First-principles data

Formula & Space group & Method & Phonon-limited resistivity at 300 K along the best direction in r2SCAN [μΩ cm] \\
\hline
YHf2N3 & P-3m1 & r²SCAN & 14.83 \\